Computed values

1. La2RhGa7 [P-4m2]: r²SCAN Re εr at 633 nm wavelength -6.6, imaginary dielectric function ε2(633 nm) 34
2. Zn13Al16 intermetallic [I-43m, cubic]: r²SCAN Re εr at 633 nm wavelength -54, imaginary dielectric function ε2(633 nm) 27
3. Mg2RhPd intermetallic [P4/mmm, tetragonal]: r²SCAN Re εr at 633 nm wavelength -7.6, imaginary dielectric function ε2(633 nm) 18
4. Ca2MgCu4Ge3 (calcium magnesium copper germanide) [P-4m2, tetragonal]: r²SCAN Re εr at 633 nm wavelength -7.2, imaginary dielectric function ε2(633 nm) 10
5. Cu5Al2Si (copper aluminum silicide) [Pbam, orthorhombic]: r²SCAN Re εr at 633 nm wavelength -12, imaginary dielectric function ε2(633 nm) 21
6. MgCo4Si6 (magnesium cobalt silicide) [I-42m, tetragonal]: r²SCAN Re εr at 633 nm wavelength 12, imaginary dielectric function ε2(633 nm) 13
7. Ti3CoIr2 [P4/mmm]: r²SCAN Re εr at 633 nm wavelength 13, imaginary dielectric function ε2(633 nm) 27
8. LuNi4As2 [P42/mnm]: r²SCAN Re εr at 633 nm wavelength -2.0, imaginary dielectric function ε2(633 nm) 15
9. Ti2NiIrCu2Al2 [P-4m2, tetragonal]: r²SCAN Re εr at 633 nm wavelength 2.7, imaginary dielectric function ε2(633 nm) 22
10. Sr2NiB10 (strontium nickel boride) [Pbam, orthorhombic]: r²SCAN Re εr at 633 nm wavelength 8.1, imaginary dielectric function ε2(633 nm) 18
11. Sc3Ni2Sn4 intermetallic [C2/m, monoclinic]: r²SCAN Re εr at 633 nm wavelength 7.2, imaginary dielectric function ε2(633 nm) 18
12. Ag2ZrSn intermetallic [P4/mmm, tetragonal]: r²SCAN Re εr at 633 nm wavelength 6.1, imaginary dielectric function ε2(633 nm) 14
13. WB4 (tungsten boride) [P6_3/mmc, hexagonal]: r²SCAN Re εr at 633 nm wavelength 3.7, imaginary dielectric function ε2(633 nm) 27
14. CoNi7 intermetallic [P-6m2, hexagonal]: r²SCAN Re εr at 633 nm wavelength -18, imaginary dielectric function ε2(633 nm) 25
15. Y2Pt4In3Si (yttrium platinum indium silicide) [P-4m2, tetragonal]: r²SCAN Re εr at 633 nm wavelength -5.3, imaginary dielectric function ε2(633 nm) 15
16. BaCa2Cu intermetallic [Cmcm, orthorhombic]: r²SCAN Re εr at 633 nm wavelength -7.8, imaginary dielectric function ε2(633 nm) 7.6
17. AgRh2S4 [Fd-3m]: r²SCAN Re εr at 633 nm wavelength 11, imaginary dielectric function ε2(633 nm) 9.7
18. Ca2Ir4ZnSi3 (calcium iridium zinc silicide) [P-4m2, tetragonal]: r²SCAN Re εr at 633 nm wavelength 0.75, imaginary dielectric function ε2(633 nm) 19
19. RuRh5B4 (ruthenium rhodium boride) [C2/m, monoclinic]: r²SCAN Re εr at 633 nm wavelength -5.4, imaginary dielectric function ε2(633 nm) 18
20. RuPtAg [P4/nmm]: r²SCAN Re εr at 633 nm wavelength -24, imaginary dielectric function ε2(633 nm) 35
21. Ti2NbFe5B2 (titanium niobium iron boride) [P4/mbm, tetragonal]: r²SCAN Re εr at 633 nm wavelength 17, imaginary dielectric function ε2(633 nm) 40
22. Ta2Ni7 intermetallic [C2/m, monoclinic]: r²SCAN Re εr at 633 nm wavelength -5.1, imaginary dielectric function ε2(633 nm) 27
23. SrSc2In3 intermetallic [P4/mmm, tetragonal]: r²SCAN Re εr at 633 nm wavelength -2.0, imaginary dielectric function ε2(633 nm) 21
24. HoPt2 intermetallic [Fd-3m, cubic]: r²SCAN Re εr at 633 nm wavelength 18, imaginary dielectric function ε2(633 nm) 23